First-principles data

formula	space group	case	method	remark	result
ordered In<sub>0.6</sub>Ga<sub>0.4</sub>P<sub>0.4</sub>As<sub>0.6</sub>	Cm, monoclinic	-	PBEsol	-	volume 24.7 Å3/atom
NH<sub>4</sub>Na<sub>2</sub>Tl<sub>3</sub>Be<sub>2</sub>InAlF<sub>14</sub>	P1, triclinic	-	HSE06	-	calculated band gap 4.63 eV
Bi<sub>3</sub>VO<sub>7</sub>	P-1, triclinic	-	r2SCAN	-	ΔE(VB1–VB2) 0.18 eV
CsKMnBr<sub>4</sub>	P2<sub>1</sub>/m, monoclinic	-	r²SCAN+U+rVV10	-	m<sub>e</sub>* 0.48 m₀
sulvanite Cu3NbS4	P-43m	Nb vacancy	HSE06	further charges may be stable	acceptor ionization energy (0/-1) 0.90 eV; (0/-1) acceptor level below the conduction band 1.73 eV; (-1/-2) double acceptor level above the valence band 1.64 eV; (-1/-2) double acceptor level below the conduction band 0.99 eV
Lu<sub>2</sub>GeI<sub>2</sub>	R-3m, rhombohedral	temperature: 900, bands: hse06, carriers: electrons, doping: 19	strained cells' levels (r²SCAN, without spin-orbit coupling)	-	CBM deformation potential E<sub>def</sub> 1.8 eV
KMgBi	P4/nmm, tetragonal	-	r²SCAN + spin-orbit coupling	The undoped crystal's own electrons and holes change the coefficient by 10 μV/K or more up to 10¹⁸ per cm³ at 600 K and up to 10¹⁹ at 900 K, and the second set's often at heavier doping and lower temperature too. Those values, of which some even have their sign reversed, hang on the gap, and on giving electrons and holes the same relaxation time. r2SCAN usually makes a gap too narrow. HSE06 gives these bands a gap of 0.46 eV	intrinsic S at 300 K -449 μV K⁻¹; intrinsic S at 600 K -241 μV K⁻¹; intrinsic S at 900 K -180 μV K⁻¹
Co<sub>3</sub>N	P-6m2, hexagonal	-	LDA	-	volume 8.9 Å3/atom
Ag<sub>3</sub>ScGeO<sub>5</sub>	Cc, monoclinic	-	r2SCAN	-	formation energy from the elements -1.57 eV atom⁻¹
ZrV<sub>2</sub>B<sub>6</sub>	P6/mmm, hexagonal	-	r2SCAN	-	formation energy from the elements -0.78 eV atom⁻¹
BaCa<sub>2</sub>Pt<sub>7</sub>B<sub>2</sub>	R-3m, rhombohedral	-	r2SCAN	-	η<sub>Q</sub>(B) 0.00
Ag<sub>2</sub>CdGeO<sub>4</sub>	I-4, tetragonal	-	HSE06	-	calculated band gap 0.84 eV
Bi<sub>12</sub>TiO<sub>20</sub>	I23, cubic	-	PBE+D3	-	formation energy from the elements -1.44 eV atom⁻¹
Sc<sub>2</sub>MgGa<sub>9</sub>	P4/mmm, tetragonal	-	r2SCAN	-	V<sub>zz</sub>(Mg) 0.28 ×10²¹ V/m²; η<sub>Q</sub>(Mg) 0.00; absolute value of the nuclear quadrupole coupling constant of magnesium 1.36 MHz; highest pure quadrupole resonance frequency of magnesium 0.407 MHz
TlMgPuCl<sub>6</sub>	P-31c, trigonal	-	r²SCAN+U	-	formation energy from the elements -2.06 eV atom⁻¹
B2 FeRh	Pm-3m	(111) surface, ending in half a plane of Fe over Rh	r2SCAN	-	Δz of surface Fe (positive away from the slab center) -0.15 Å
Ca2LaYS4	P2/m	-	HSE06	-	calculated band gap 0.00 eV
In<sub>2</sub>SiTe<sub>6</sub>	C2/c, monoclinic	-	r²SCAN and r²SCAN+rVV10	-	highest LO frequency of the IR-active modes 375 cm-1
As	P-3m1, trigonal	-	r²SCAN+D3(BJ)	-	DOS near E<sub>F</sub> (about ±0.4 eV) 0.120 states/eV per atom; highest Γ-point phonon frequency of the simulation cell 306.7 cm-1
ordered Ba<sub>0.5</sub>Sr<sub>0.5</sub>Hf<sub>0.5</sub>Zr<sub>0.5</sub>O<sub>3</sub>	P2<sub>1</sub>, monoclinic	-	r2SCAN	-	average on-site force constant of Ba 114 N/m; average on-site force constant of Sr 81 N/m; average on-site force constant of Hf 367 N/m; average on-site force constant of Zr 356 N/m; average on-site force constant of O 167 N/m
Sr<sub>2</sub>Al<sub>3</sub>Sn	R-3m, rhombohedral	Ca<sub>Sr</sub>, substitution level 1/8	PET-OMat-S (machine-learned potential)	-	substitution energy E<sub>sub</sub> -0.03 eV
Ta<sub>8</sub>Ga	I4/mmm, tetragonal	-	PET-OMat-S (machine-learned potential)	-	K<sub>0</sub> 176 GPa
SnZnO<sub>2</sub>	P4mm, tetragonal	-	LAK	-	DOS near E<sub>F</sub> (about ±0.4 eV) 0.140 states/eV per atom
Mn<sub>2</sub>TiS<sub>4</sub>	Cm, monoclinic	-	r2SCAN	-	root-mean-square displacement of Mn along one axis at 0 K 0.051 Å; root-mean-square displacement of Ti along one axis at 0 K 0.050 Å; root-mean-square displacement of S along one axis at 0 K 0.051 Å